DFT results

DFT-r2SCAN gives SrNi2Al5 in Immm a reflectance at 450 nm of 50 %, a reflectance at 550 nm of 51 %, a reflectance at 633 nm of 48 % and a reflectance at 650 nm of 49 %.
DFT-r2SCAN gives Pd₃NiSb₈ in R3̄ a magnitude of CQ(Pd) of 38.9 MHz and a position of the highest-frequency peak in the palladium NQR spectrum of 11.4 MHz.
DFT-HSE06 gives AlIn₃ScN₅ in R3m (under uniaxial strain of +1% in the [11̄00] direction) a lowest zone-centre optic mode frequency (negative when imaginary) of 57.30 cm-1.
DFT-r2SCAN gives MnLaGe₃ in P6₃/mmc a La 5d orbital occupancy per atom of 2.2, a normalized first moment of the occupied La 5d projected density of states about EF of -3.49 eV, a La 4f orbital occupancy per atom of 0.2, a normalized first moment of the occupied La 4f projected density of states about EF of -1.59 eV, a Mn 3d orbital occupancy per atom of 5.7 and a normalized first moment of the occupied Mn 3d projected density of states about EF of -2.91 eV.
DFT-r2SCAN predicts that LaSe₂F in P1̄ has a hole effective mass mh* at 5° from [100] of 0.88 m₀, a mh* (14° from b*) of 2.4 m₀ and a hole effective mass at 14 degrees from the crystallographic c direction of 5.5 m₀.
r²SCAN+rVV10 gives Ca3SiO in I41/a a bulk modulus K of 45 GPa.
r²SCAN+rVV10 predicts that Si₀.₅₄Mg₀.₂₆Ti₀.₂O₁.₇₄ glass (remark: a learned potential made the glass) has a mass density of 2.83 g cm⁻³.
r²SCAN+rVV10 predicts that C₂₂H₂₄Er₂O₁₆ in P1̄ has an electron effective mass m* of 26.00 m₀.